ZrSi3O8 in C222 by DFT-PBE -> volume of the conventional unit cell 245.2 Å³, number of atoms in the cell 24
InSbSeTe2 in C2/m by rVV10 -> volume of the conventional unit cell (Z = 4) 630.3 Å³
NiFe2TiO6 in R3 by DFT (r2SCAN) (remark: doubtful) -> volume of the conventional unit cell (hexagonal axes) 302.4 Å³, number of formula units Z 3, volume per atom 10.08 Å³
Na2BeSnP2 in P3m1 by hybrid DFT (HSE06) -> volume of the conventional unit cell 127.9 Å³, number of formula units Z 1, volume per atom 21.31 Å³
La2RuVO6 in P21/c by DFT (r2SCAN) -> volume of the conventional unit cell 244.0 Å³, number of formula units Z 2
BaCd2P2 in P-3m1 by r2SCAN+rVV10 -> volume of the conventional unit cell 126.8 Å³, number of atoms in the cell 5
TiW in Cmmm by DFT-PBEsol -> volume of the conventional unit cell 62.54 Å³, number of atoms in the cell 4
CsAu in Fm-3m by hybrid DFT (HSE06) -> volume of the conventional unit cell 412.4 Å³, number of atoms in the cell 8